Simulation summary

Q: What does HSE06 give for the magnesium-hydrogen pair (Mg_Ti–H_i) in anatase TiO2 (remark: the host may rearrange around Mg_Ti–H_i(+1))?
A: The net magnetic moment of the defect with charge +1 is 0 Bohr magnetons.

Task: estimate the HSE06 result for the carbon-fluorine pair (C_i–F_i) in Si.
Answer: net magnetic moment of the defect with charge 0 1 Bohr magnetons and net magnetic moment of the defect with charge -1 0 Bohr magnetons

Task: estimate the HSE06 result for the carbon-hydrogen pair (C_Si–H_i) in alpha-quartz SiO2 (space group P3_221).
Answer: net magnetic moment of the defect with charge +1 0 Bohr magnetons and net magnetic moment of the defect with charge -1 0 Bohr magnetons